DFT results

Task: estimate the LDA result for an isolated sheet of NiO₂ (two layers, parallel, O over a deeper O).
Answer: interlayer binding energy of the bilayer 0.170 J m⁻²

Task: estimate the r2SCAN+D3(BJ) result for a sheet of VSe2H (two layers, parallel, Se over V).
Answer: interlayer binding energy of the bilayer 0.446 J m⁻²